r2SCAN predicts that AgBSe2 (space group Pna2_1, No. 33) has an E above hull of 71 meV/atom, a crystal binding energy relative to isolated atoms of 3.64 eV per atom and a mass density of 5.94 g/cc.
r2SCAN+rVV10 predicts that ordered GeSe0.5S0.5 (space group R3m, No. 160) has an E above hull of 96 meV/atom, a crystal binding energy relative to isolated atoms of 3.65 eV per atom and a mass density of 4.27 g/cc.
r2SCAN predicts that Zr2Tl5F13 (space group C2/m, No. 12) has an E above hull of 13 meV/atom, a crystal binding energy relative to isolated atoms of 4.68 eV per atom, a mass density of 6.45 g/cc and a spin-orbit-corrected formation energy per atom of -2.970 eV per atom.
r2SCAN+U predicts that CoKF4 (space group Cmcm, No. 63) has an E above hull of 9 meV/atom and a mass density of 3.26 g/cc.
r2SCAN+U gives CsInNpF6 (space group P312) an E above hull of 182 meV/atom and a mass density of 4.42 g/cc.
r2SCAN+rVV10 predicts that TmTbGeCl2 (space group P3m1, No. 156) (remark: 4f levels left out) has an E above hull of 0.0 meV/atom and a mass density of 6.10 g/cc.
r2SCAN+rVV10 predicts that C15H19NO3S (space group P-1, No. 2) has an E above hull of 178 meV/atom, a crystal binding energy relative to isolated atoms of 4.72 eV per atom and a mass density of 1.46 g/cc.
r2SCAN+U predicts that PuCoHgO6 (space group P-31c, No. 163) has an E above hull of 102 meV/atom, a mass density of 8.75 g/cc and a spin-orbit-corrected formation energy per atom of -1.637 eV per atom.
r2SCAN+rVV10 gives KCu2Br2Cl (space group Cmcm) an E above hull of 37 meV/atom, a crystal binding energy relative to isolated atoms of 3.21 eV per atom and a mass density of 3.99 g/cc.
r2SCAN+rVV10 gives Tl2CuSe2O6 (space group C2/m, No. 12) an E above hull of 33 meV/atom, a crystal binding energy relative to isolated atoms of 3.70 eV per atom, a mass density of 6.43 g/cc and a spin-orbit-corrected formation energy per atom of -0.823 eV per atom.
r2SCAN predicts that HgLiPO4 (space group P-42_1m, No. 113) has an E above hull of 0.0 meV/atom, a crystal binding energy relative to isolated atoms of 4.34 eV per atom, a mass density of 5.86 g/cc and a spin-orbit-corrected formation energy per atom of -1.936 eV per atom.
r2SCAN predicts that hexagonal WSi2 (space group P6_222, No. 180) has an E above hull of 72 meV/atom, a crystal binding energy relative to isolated atoms of 6.01 eV per atom, a mass density of 9.96 g/cc and a spin-orbit-corrected formation energy per atom of -0.212 eV per atom. As measured, WSi2 (P6222) has a density of 10.12 g/cm³ (CrSi2 type (C40), X-ray density). As measured, WSi2 (I4/mmm) has a formation enthalpy of -22.2 kcal/mol, or -0.321 eV/atom (298 K, listed as formation energy).
r2SCAN+rVV10 gives RuPr6Br10 (space group P-1, No. 2) (remark: 4f levels left out) an E above hull of 0.0 meV/atom, a mass density of 4.99 g/cc and a total magnetic moment μ_tot excluding 4f electrons of 0.00 μB per formula unit.
r2SCAN+U predicts that Li2FeScO4 (space group Imma) has an E above hull of 47 meV/atom and a mass density of 3.84 g/cc.
r2SCAN+rVV10 predicts that BiPbCa4F (space group Cmcm, No. 63) has an E above hull of 33 meV/atom, a crystal binding energy relative to isolated atoms of 3.78 eV per atom, a mass density of 5.16 g/cc and a spin-orbit-corrected formation energy per atom of -1.575 eV per atom.
r2SCAN+rVV10 gives Sr8P5H (space group I-4, No. 82) an E above hull of 28 meV/atom, a crystal binding energy relative to isolated atoms of 3.76 eV per atom and a mass density of 3.66 g/cc.